| Formula | Symmetry | System | Functional | Remark | Result |
|---|---|---|---|---|---|
| NbNa2RbO4 | I-42m | - | r2SCAN shifted to the HSE06 gap | - | refractive index in the long-wavelength limit 1.71; high-frequency dielectric constant 2.92; refractive index n (λ = 589 nm) 1.73; optical birefringence (λ → ∞) 0.006; optical anisotropy Δn (589 nm) 0.006; V-number 40 |
| strontium bromate | Cc | - | DFT (r2SCAN) | - | refractive index n for polarisation along θ = 82° from z, φ = 180° from x 1.680; refractive index for light polarized along the b axis 1.692; refractive index n for polarisation along θ = 8° from z, φ = 0° from x 1.726 |
| IrRhMoV | Pmmm | - | DFT (r2SCAN) | - | electric field gradient (EFG) V_zz at vanadium nuclei 1.67 ×10²¹ V/m²; EFG asymmetry parameter η at the V site 0.63; magnitude of C_Q(V) 2.10 MHz; highest-frequency V NQR line 0.431 MHz; electric field gradient (EFG) V_zz at molybdenum nuclei -1.21 ×10²¹ V/m² |
| Pt2RhSc4 | R-3m | - | DFT (r2SCAN) | - | bare intraband plasma frequency ħω_p 3.73 eV; unscreened plasma energy (minimum over polarisation directions) 3.58 eV; lowest bulk plasmon energy 11.93 eV; −ε′/ε″ (633 nm) 0.23; solar-weighted absorptance of an optically thick sample 47 %; visible light transmittance of a 10 nm film 34 % |
| NiMnSc2 | P4/mmm | - | PET-OMat-S (machine-learned potential) | - | formation enthalpy -0.22 eV per atom |
| LaTaON2 | Pmc21 | - | r2SCAN shifted to the HSE06 gap | - | refractive index at 589 nm for light polarized along a 3.26; refractive index along the b axis at 589 nm 2.85; n_c(589 nm) 2.96 |
| Zr2Ag–Ge(100) interface | - | - | r2SCAN with HSE06 band edges | this method failed its lab check | Schottky barrier height for electrons 0.47 eV; Schottky barrier height for holes 0.18 eV |
| Ni4TiHf2Sb4 | I-42m | - | HSE06 + spin-orbit coupling | - | intrinsic Seebeck coefficient at 600 K with DOS scattering 100 uV/K; intrinsic Seebeck coefficient at 900 K with DOS scattering 41 uV/K |
| Ta2La2CaN6 | I4/mmm | - | r2SCAN shifted to the HSE06 gap | - | calculated offset of the absorption onset above the band gap 0.80 eV; 589 nm absorption coefficient due to k-conserving transitions 9.4 per μm; ideal solar cell efficiency for a 0.5 μm thick absorber with direct absorption only 12.3 % |
| film of cubic GaP(110) on tetragonal AlGaAs2(100) [zincblende (110)] | - | - | r2SCAN+rVV10 | not checked against measurements | VBO (film − the substrate) -0.25 eV; CBO (film − the substrate) 0.15 eV |
| V3ZnO8 | Iba2 | at 300 K | r2SCAN+U | - | κ_L ∥ a (within one 100 nm grain) 1.6 W m-1 K-1; b-axis lattice thermal conductivity of a single 100 nm grain 1.6 W m-1 K-1; κ_L along c in a single 100 nm grain 2.0 W m-1 K-1 |
| 1T-platinum disulfide | - | Pt-site Eu (Eu_Pt), in the growth that favours it most | r2SCAN+rVV10 with HSE06 band edges | - | defect formation energy of the 0 charge state for E_F at the valence band edge 2.13 eV; defect formation energy of the -1 charge state for E_F at the valence band edge 2.67 eV; defect formation energy of the -2 charge state for E_F at the valence band edge 3.90 eV |
| Zn2CuErO4 | P-3m1 | - | DFT (r2SCAN) | 4f moments left out | magnetic moment per atom 0.00 μB per atom |
| MgInF3 | Pm-3m | - | r2SCAN+rVV10 | - | calculated bandgap energy 3.07 eV |
| Bi3Ag2Au3 | P6_3/mcm | neutral Au on the Ag site (Au_Ag), 32-atom cell | hybrid DFT (HSE06) | - | DOS near E_F (about ±0.4 eV) 0.337 states/eV per atom |
| ZnPt3Ba3 | Cmcm | - | DFT (r2SCAN) | - | optical dielectric constant (real part, 633 nm) 1.7; imaginary dielectric function ε_2(633 nm) 11 |
| IrLiS2 | P6_3/mmc | - | PET-OMAD-S (machine-learned potential) | without LO-TO splitting | highest phonon wavenumber at q = 0 (without LO–TO splitting) 358 cm^-1 |
| ScRhAuZn | I-4m2 | - | DFT (r2SCAN) | - | electric field gradient (EFG) V_zz at scandium nuclei -1.13 ×10²¹ V/m²; EFG asymmetry parameter η at the Sc site 0.00; magnitude of C_Q(Sc) 6.00 MHz; highest-frequency Sc NQR line 1.28 MHz; electric field gradient (EFG) V_zz at rhodium nuclei 3.01 ×10²¹ V/m²; EFG asymmetry parameter η at the Rh site 0.00 |
| lithium orthogermanate | Cmcm | - | hybrid DFT (HSE06) | - | magnetic moment per atom 0.00 μB per atom |
| rubidium hexafluoroarsenate | R-3 | - | DFT (r2SCAN) | - | formation enthalpy -2.65 eV per atom |
| Zn5Pt6Ti | C2/m | - | DFT (r2SCAN) | - | bulk elastic modulus 201 GPa |
| In9Sc2Sr3 | Immm | - | DFT (r2SCAN) | - | perceptual lightness L* 79; a* value 2; CIELAB b* (+ yellow, − blue) 0.00; metric chroma C*_ab 2 |
| Ti5B6 | Cmmm | - | DFT (r2SCAN) | - | formation enthalpy -0.95 eV per atom |
| C16H22La2O14P4 | P-1 | - | r2SCAN+rVV10 | - | m_h* along [110] 2.8 m_0; hole effective mass at 11° from the normal to the ab plane 44 m_0 |